DFT results

At the r²SCAN level, ordered RuSb1.5P0.5 in Pm (calculated at 300 K) shows a κ_L ∥ a (within one 100 nm grain) of 7.1 W/(m·K), a lattice thermal conductivity along the b axis within a single 100 nm grain of 11 W/(m·K) and a lattice thermal conductivity κ_L of an individual 100 nm crystallite along the c axis of 7.7 W/(m·K).